DFT results

compound  symmetry  case  theory  remark  result
VMoSi4  C2/m  on the lattice of TaMoSi4  r2SCAN+D3(BJ)-ATM  -  average DOS within approximately ±0.2 eV of the Fermi level 0.357 states/eV per atom
Ni9Si2Sb  P4/mmm  Co(Ni) center (site 2 of 4), 11.1% Co  PBEsol+DMFT  -  largest screened d-shell local moment in the paramagnetic phase 0.320 μB; largest instantaneous d-shell magnetic moment 1.428 μB
Zn2RhTa  P4mm  -  DFT (r2SCAN)  -  bulk elastic modulus 158 GPa
FeHg2AgTe4  I-42m  -  r2SCAN+rVV10  -  D_calc 7.02 g/cc; atomisation energy per atom 2.53 eV atom⁻¹
Sn2Ag2Ge3P6  I-42m  temperature: 300  Boltzmann equation in r2SCAN+rVV10  without scattering by electrons  average κL at 300 K (BTE, r2SCAN) 1.60 W/mK; lattice thermal conductivity along the least conductive direction at 300 K (BTE, r2SCAN) 1.54 W/mK; anisotropy factor κ_lat(max)/κ_lat(min) at T = 300 K from the BTE with the r2SCAN meta-GGA 1.10
ZnCuLaP2  P3m1  (10-12) surface, outermost layer P, subsurface Zn  DFT (r2SCAN)  -  work function Φ 3.94 eV
TiS  P63/mmc  Br substituting for S, 1 in 18  DFT (r2SCAN)  -  energy of substitution 2.24 eV
LiMgPO4  Pnma  at 300 K  DFT (r2SCAN)  -  a-axis lattice thermal conductivity of a single 100 nm grain 3.5 W/mK; phonon thermal conductivity in the b direction inside one 100 nm grain 4.9 W/mK; single-grain lattice thermal conductivity κl (c axis, 100 nm grain) 4.4 W/mK
Mg2FeWO6  P21/c  -  hybrid DFT (HSE06)  -  computed smallest valence-to-conduction band separation at the same k-point 2.34 eV; computed SOC-corrected band gap 2.27 eV
thulium (0001) (P63/mmc)/cadmium telluride (110) (F-43m) contact  -  -  r2SCAN+rVV10 with HSE06 band edges  this method failed a lab check: a barrier's change between two metals on one substrate; 4f levels left out  n-type barrier height 0.03 eV; p-type barrier height 1.26 eV
InSc3N4  P4/mmm  -  PBEsol on HSE06 bands + spin-orbit coupling  doubtful  average μh normal to the stress axis at 300 K 255.7 cm² V⁻¹ s⁻¹
Hf4GeAs3  P-3m1  -  DFT (r2SCAN)  -  hafnium 5d density of states at the Fermi energy per eV per hafnium atom 0.53; germanium 4s density of states at the Fermi energy per eV per germanium atom 0.004; germanium 4p density of states at the Fermi energy per eV per germanium atom 0.093; arsenic 4s density of states at the Fermi energy per eV per arsenic atom 0.005; arsenic 4p density of states at the Fermi energy per eV per arsenic atom 0.064